* Cs2Au3Bi5 [Ibam]: r2SCAN+rVV10 unit cell volume (40 atoms) 1264 Å³, volume per atom 31.60 Å³